First-principles data

## CaPt2Ge2 (No. 139)
r2SCAN results
DOS within ~0.2 eV of E_F: 0.468 states/eV per atom
ħω_p (directional average): 5.594 eV
ab-plane unscreened plasma frequency: 5.691 eV
intraband plasma frequency ω_p (E ∥ c): 5.395 eV
directionally averaged resistivity–mean free path product: 11.18 10⁻¹⁶ Ω m²
basal-plane resistivity scaling figure of merit (ρ_0λ): 10.30 10⁻¹⁶ Ω m²

## Cu3Au-type TiPt3, uniaxial strain ε = -1% along [110]
vdW-DF3-opt2 results
remark: doubtful
DOS within ~0.2 eV of E_F: 0.465 states/eV per atom
mean Fermi velocity ⟨v_F⟩: 2.383 10⁵ m/s

## GaAlNSb (P3m1)
OFR2 results
DOS within ~0.2 eV of E_F: 0.320 states/eV per atom
mean Fermi velocity ⟨v_F⟩: 5.200 10⁵ m/s

## FeIr2Al3 (P4/mmm)
PBEsol results
remark: doubtful: the average over energy may be far from the value at the Fermi level itself, and can even change the other way
DOS within ~0.2 eV of E_F: 0.524 states/eV per atom

## FeB-type zirconium monogermanide, (001) biaxial strain, ε = -0.75%
WC results
DOS within ~0.2 eV of E_F: 0.239 states/eV per atom

## Ag2HgPbS2Se2 (No. 42)
r2SCAN+rVV10 results
DOS within ~0.2 eV of E_F: 0.125 states/eV per atom

## Rh2CuSi (No. 225)
LDA results
DOS within ~0.2 eV of E_F: 0.377 states/eV per atom
mean Fermi velocity ⟨v_F⟩: 5.338 10⁵ m/s

## full-Heusler MnCo2Ge, (001) biaxial strain, ε = -1.5%
HSE06 results
DOS within ~0.2 eV of E_F: 0.397 states/eV per atom
spin polarisation near the Fermi level: -15.44 %
maximum spin magnetic moment on a single atom: 3.613 Bohr magnetons
strain energy: 3.525 meV per atom
avg. in-plane stress (+ = tension): -3.587 GPa
expt.: unstrained MnCo2Ge (Fm-3m): ordered moment 3.61 μB (for Mn, spin moment, neutron scattering)

## Ba2IrRhBi2F2 (No. 115)
PBEsol results
DOS within ~0.2 eV of E_F: 0.573 states/eV per atom

## Nb2NiGe2(100) surface (No. 12), film 17.1 angstroms in thickness
PBEsol results
DOS within ~0.2 eV of E_F: 0.469 states/eV per atom

## NbMoNi3Al3 (No. 25)
r2SCAN results
DOS within ~0.2 eV of E_F: 0.778 states/eV per atom

## Ta2Co (No. 140), (110) biaxial strain, ε = +1%
r2SCAN results
remark: doubtful: the average over energy may be far from the value at the Fermi level itself, and can even change the other way
DOS within ~0.2 eV of E_F: 0.858 states/eV per atom

## MoRh4 (I4/mmm)
PBEsol results
remark: doubtful
DOS within ~0.2 eV of E_F: 1.110 states/eV per atom

## BaSr2InO (No. 123)
PBEsol results
DOS within ~0.2 eV of E_F: 0.787 states/eV per atom
G_VRH: 23.38 GPa
VRH Young's modulus: 58.71 GPa
single-crystal elastic constant C11: 62.78 GPa
single-crystal elastic constant C12: 40.35 GPa
single-crystal elastic constant C13: 20.23 GPa

## BaRuAs (No. 129), (001) biaxial strain, ε = +1%
r2SCAN results
DOS within ~0.2 eV of E_F: 0.596 states/eV per atom
strain energy: 2.218 meV per atom
avg. in-plane stress (+ = tension): 1.226 GPa

## B2 VRu (No. 221)
WC results
DOS within ~0.2 eV of E_F: 1.641 states/eV per atom
mean Fermi velocity ⟨v_F⟩: 2.979 10⁵ m/s